Calculated properties

Rb₂H₂Se (C2/c, monoclinic) by r2SCAN+rVV10 → modulus of the hydrogen nuclear quadrupole coupling e²Qq/h 0.210 MHz, highest ν_NQR(H) 0.158 MHz, selenium electric field gradient (V_zz) -0.79 ×10²¹ V/m², quadrupole asymmetry parameter for selenium 0.19
Rb₄K₃LiBr₈ (R-3m, rhombohedral) by r2SCAN+rVV10 → modulus of the lithium nuclear quadrupole coupling e²Qq/h 0.0095 MHz, highest ν_NQR(Li) 0.0048 MHz
Ba2Au2Bi (Immm) by r2SCAN+rVV10 → modulus of the bismuth nuclear quadrupole coupling e²Qq/h 593 MHz, highest ν_NQR(Bi) 97.8 MHz
KLiTe₂ (Pnma, orthorhombic) by r2SCAN+rVV10 → modulus of the lithium nuclear quadrupole coupling e²Qq/h 0.037 MHz, highest ν_NQR(Li) 0.019 MHz